{"compound": "O7V2Y2", "space_group": "Fd-3m", "method": "PBEsol+DMFT", "calculated E_g [eV]": 0.57}
{"compound": "Cd3Cl8Cu", "space_group": "C2/m", "method": "r²SCAN+rVV10", "in-plane electron mass [m_e]": 7.1, "density of states effective mass for electrons [m_e]": 4.2, "electron effective density of states (Nc) at 300 K [per cm³]": 2.1e+20, "spacing of the two lowest conduction bands in the spin channel of the CBM [eV]": 2.85, "m_h [m_e]": 3.1, "hole mass m_h along the layers [m_e]": 2.9}
{"compound": "Mo2O8Tc", "space_group": "C2/m", "method": "r²SCAN+U", "bulk elastic modulus [GPa]": 27}
{"compound": "CaScAg2", "space_group": "P4/mmm", "method": "r2SCAN", "E_form [eV atom⁻¹]": -0.27}
{"compound": "cadmium orthotellurate", "space_group": "P21/c", "method": "r2SCAN", "formation energy relative to the convex hull [meV atom⁻¹]": 10, "cohesion energy [eV atom⁻¹]": 3.56, "density [g/cm³]": 7.42, "spin-orbit-corrected formation energy per atom [eV atom⁻¹]": -1.296}
{"compound": "CoFeIr2", "space_group": "P4/mmm", "method": "r2SCAN", "zz component of the Fe electric-field-gradient tensor in its principal axis system [×10²¹ V/m²]": -1.68, "zz component of the Co electric-field-gradient tensor in its principal axis system [×10²¹ V/m²]": -8.29, "EFG asymmetry parameter η at the Co site": 0.76, "magnitude of e²qQ/h at the Co site [MHz]": 84.1, "highest-frequency Co NQR line [MHz]": 16.9}
{"compound": "Sr2Ru2BP2", "space_group": "C2/m", "method": "r2SCAN", "Ru 4d electron count per atom (filled states)": 7.5, "occupied Ru 4d band center relative to the Fermi level [eV]": -3.21, "B 2p electron count per atom (filled states)": 2.4, "occupied B 2p band center relative to the Fermi level [eV]": -2.92, "P 3p electron count per atom (filled states)": 3.9, "occupied P 3p band center relative to the Fermi level [eV]": -3.93}
{"compound": "P4PdSi3", "space_group": "I-42m", "method": "r2SCAN", "E_form [eV atom⁻¹]": -0.25}
{"compound": "CoFe5Pt4", "space_group": "Pmmm", "system": "(110) surface, 4.3 Å film", "method": "vdW-DF2", "remark": "doubtful: it includes the strain energy of another functional's geometry", "surface energy σ [J m⁻²]": 1.18}
{"compound": "NiO8S2Sr", "space_group": "R-3", "method": "r²SCAN+U and HSE06", "band center of the strongest IR absorption [cm⁻¹]": 1104, "integrated intensity of the strongest infrared absorption band [km/mol]": 3638, "ΣI_IR [km/mol]": 6990, "max. polar LO freq. [cm⁻¹]": 1211}
{"compound": "B2CoCu2O6", "space_group": "P21/c", "method": "r²SCAN+U", "density of states effective mass for electrons [m_e]": 11, "electron effective density of states (Nc) at 300 K [per cm³]": 9.1e+20, "spacing of the two lowest conduction bands in the spin channel of the CBM [eV]": 0.00, "m_h [m_e]": 4.5, "hole DOS effective mass [m_e]": 5.1, "effective density of states in the valence band at 300 K [per cm³]": 2.9e+20}
{"compound": "davanite (K2O15Si6Ti)", "method": "HSE06", "high-frequency dielectric constant": 2.61, "refraction index": 1.61, "linear birefringence": 0.040, "R (below E_g)": 0.055, "α_e [Å³ per formula unit]": 26.6, "expt.": "refractive index 1.69 (davanite, at 589 nm, greatest principal value)"}
{"compound": "F7SnY", "space_group": "P21/c", "method": "r2SCAN", "E_form [eV atom⁻¹]": -3.52}
{"compound": "Ca2O6RuSc", "space_group": "P21/c", "method": "r2SCAN", "θ_CW [K]": -217}
{"compound": "Cu2GeSb2Sr", "space_group": "P-3m1", "system": "-2% biaxial strain in the (0001) plane", "method": "r2SCAN", "V/N [A^3/atom]": 22.6}
{"compound": "B2O5Pb2", "space_group": "P1", "method": "r2SCAN", "k²_max (thickness-shear mode) [%]": 3.8, "highest e_31,f under substrate clamping [C/m2]": 0.60, "maximum energy harvesting figure of merit [GPa]": 2.9}
{"compound": "rutile ZnF2", "space_group": "P42/mnm", "method": "HSEsol", "maximum Gamma-point phonon wavenumber with the LO-TO correction [cm⁻¹]": 531}
{"compound": "CrLaMoO6", "space_group": "P-31c", "method": "r²SCAN+U", "Curie temperature T_C [K]": 25, "mean-field transition temperature T_MF [K]": 40, "θ_CW [K]": 40, "energy width of the spin-wave spectrum [meV]": 10, "spin-wave stiffness [meV Å²]": 19, "micromagnetic exchange stiffness [pJ/m]": 0.19}
{"compound": "V8Al", "space_group": "C2/m", "method": "PET-MAD-S 1.6 (machine-learned potential)", "V/N [A^3/atom]": 13.8}
{"compound": "CdSc2", "space_group": "Cmcm", "method": "PBEsol", "lowest zone-centre optic mode frequency (negative when imaginary) [cm⁻¹]": 46.10}
{"compound": "Al17Ge6O36(AsO4)", "space_group": "Pm", "system": "no spin", "method": "r2SCAN", "V/N [A^3/atom]": 11.3}
{"compound": "amorphous Si₀.₅₄B₀.₃₅Zr₀.₁₁OxNy (N/(N+O) = 0.11)", "method": "r2SCAN", "remark": "a learned potential made the glass", "static relative permittivity": 5.456}
{"compound": "IGZO", "space_group": "P2/m", "system": "V_O-H_i pair, an ordered alloy", "method": "HSE06", "binding energy of the complex (positive = bound) for (V_O–H_i)^• from V_O^× + H_i^• [eV]": 1.05}
{"compound": "Cu3Ga4IrSr2", "space_group": "P-4m2", "system": "neutral Cu_Ga center (site 3 of 3), 30-atom cell, from the pure elements", "method": "PET-OMAD-S (machine-learned potential)", "formation energy E_f [eV]": 1.23}